- CaPb4S5 (space group Immm): r2SCAN+rVV10 shifted to the HSE06 gap theoretical absorption threshold measured from the band-gap energy 0.30 eV, photon energy at which the direct absorption coefficient reaches 10 μm⁻¹ 2.27 eV, direct-transition absorption coefficient α(589 nm) 7.0 per μm, limiting efficiency of a 0.5-micrometre-thick solar cell based on the direct absorption spectrum 25.2 %
- tetragonal Fe2RuRhPt2 (space group P4mm), superlattice period 2 + 2: PBEsol E_form -0.05 eV/atom